{"formula": "CoNiIr", "sg": "Imm2", "xc": "r2SCAN", "states at the Fermi level per eV per atom of its element (Co 3d)": 0.94, "states at the Fermi level per eV per atom of its element (Ni 3d)": 0.93, "states at the Fermi level per eV per atom of its element (Ir 5d)": 0.90}
{"formula": "RhPd5Al6", "sg": "Cmmm", "xc": "r2SCAN", "resistivity times mean free path along worst axis [×10⁻¹⁶ Ω m²]": 9.72}
{"formula": "Zr2PaBa3O9", "sg": "No. 164", "xc": "r2SCAN", "site moments (Pa) [μB]": 0.69}
{"formula": "Cd3SeS2", "sg": "No. 43", "xc": "r2SCAN+rVV10 shifted to the HSE06 gap", "theoretical onset above band gap [eV]": 0.03, "onset of direct absorption at 10 per μm [eV]": 3.18, "direct absorption at 589 nm [per μm]": 3.6, "efficiency of an ideal solar cell 0.5 μm thick by direct absorption [%]": 23.9}
{"formula": "Sn2InNaBr6", "sg": "No. 1", "xc": "r2SCAN+rVV10", "hole mass (at 21° from [1−10]) [m_e]": 1.8, "hole mass (at 12° from [110]) [m_e]": 2.2, "hole mass (at 19° from the normal to the ab plane) [m_e]": 4.7}
{"formula": "Mn2PO4Cl", "sg": "No. 33", "xc": "r2SCAN+U", "electron mass (along b) [m_e]": 0.45, "electron mass (along c) [m_e]": 0.47, "electron mass (along a) [m_e]": 0.48}
{"formula": "PdV2Ti2", "sg": "No. 139", "xc": "r2SCAN", "theoretical band gap [eV]": 0.0}
{"formula": "SnNb3S5Se3", "sg": "No. 156", "case": "at 1.5 gigapascals", "xc": "r2SCAN+rVV10", "change in volume [%]": -3.563}
{"formula": "Mn3Cs2Cl8", "sg": "No. 12", "xc": "HSE06", "sizes of the largest moments within atomic spheres (Mn) [μB]": 4.50}
{"formula": "α-V2O5", "xc": "r2SCAN+U", "density [g/cm³]": 3.38, "energy above competing phases [meV/atom]": 8, "measured": "density = 3.35 g/cm³ (orthorhombic)"}
{"formula": "Li5TaO5", "sg": "C2/m", "xc": "the Bethe-Salpeter equation (on r2SCAN's bands)", "binding energy of the lowest singlet exciton by the Bethe-Salpeter equation [eV]": 1.228, "total oscillator strength of the first bright exciton [per nm³]": 0.29, "best-polarised oscillator strength of the first bright exciton [per nm³]": 0.9, "height of the lowest singlet exciton above the lowest triplet [meV]": 128.2}
{"formula": "Ca2MgPoO6", "sg": "P21/c", "xc": "r2SCAN shifted to the HSE06 gap", "refractive index at 589 nm (at 6° from c)": 2.05, "refractive index at 589 nm (along b)": 2.05, "refractive index at 589 nm (nearly perpendicular to the bc plane)": 2.07}
{"formula": "BiSr3N", "sg": "No. 221", "case": "Bi(N) defect", "xc": "r2SCAN+rVV10 with HSE06 band edges", "unpaired electrons (charge +1)": 1, "unpaired electrons (charge 0)": 0.00}
{"formula": "TbPO4", "sg": "I41/amd", "case": "Y on Tb's site, in the growth that favours it most", "xc": "r2SCAN with HSE06 band edges", "remark": "further charges may be stable", "formation energy with Fermi level at valence band top (charge 0) [eV]": -0.05}
{"formula": "AlIn2ScN4", "sg": "No. 166", "case": "(0001) plane strained biaxially by +3.6%", "xc": "vdW-DF-cx", "energy relative to the unstrained cell [meV/atom]": 37.97, "mean in-plane stress, positive in tension [GPa]": 13.84}
{"formula": "Ca2ZnIn", "sg": "Fm-3m", "xc": "r2SCAN", "states at the Fermi level per eV per atom of its element (Ca 3d)": 0.39, "states at the Fermi level per eV per atom of its element (Zn 3d)": 0.007, "states at the Fermi level per eV per atom of its element (In 5s)": 0.018, "states at the Fermi level per eV per atom of its element (In 5p)": 0.82}